Crystal	Symmetry	Method	Remark	Result
trigonal La₆Ge₃S₁₄	#143	r²SCAN	-	C15 0.2 GPa
monoclinic Bi₃SnS₆	#11	r2SCAN+rVV10	elastically unstable	C44 -0.6 GPa; C55 19.9 GPa; C66 16.6 GPa; C15 6.3 GPa; C25 4.6 GPa; C35 -1.4 GPa
orthorhombic TlH₂PO₃	#33	r²SCAN	-	C44 9.6 GPa; C55 8.9 GPa; C66 7.4 GPa
triclinic Y₆Cu₁₁O₂₄	#2	r²SCAN	-	C45 7.5 GPa; C46 1.4 GPa; C56 -11.1 GPa
rhombohedral SrIn₂P₂	#166	r2SCAN+rVV10	-	C11 117 GPa; C12 27.4 GPa; C13 32.4 GPa; C33 111 GPa; C44 34.9 GPa; C14 14.1 GPa
WF6	Pnma	r2SCAN+rVV10	-	C44 8.7 GPa; C55 7.8 GPa; C66 9.2 GPa
Ni2Ge	Pmmn	r²SCAN	-	C44 50.9 GPa; C55 63.1 GPa; C66 84.2 GPa
monoclinic Zn₅In	#12	r²SCAN	-	C11 129 GPa; C12 44.5 GPa; C13 39.2 GPa; C22 142 GPa; C23 55.4 GPa; C33 56.5 GPa
La2RuGa6	Fm-3m	r²SCAN	-	C11 197 GPa; C12 41.4 GPa; C44 21.6 GPa
cubic RuPd₇	#225	r²SCAN	-	C11 220 GPa; C12 168 GPa; C44 84.8 GPa
triclinic Bi₂₅O₃₈	#1	r²SCAN	-	C44 26.2 GPa; C55 35.2 GPa; C66 33.2 GPa; C14 1.5 GPa; C15 1.6 GPa; C16 1.2 GPa
rhombohedral Y₃MgAu₄	#166	r²SCAN	-	C11 126 GPa; C12 80.3 GPa; C13 60.7 GPa; C33 131 GPa; C44 19.8 GPa; C14 10.0 GPa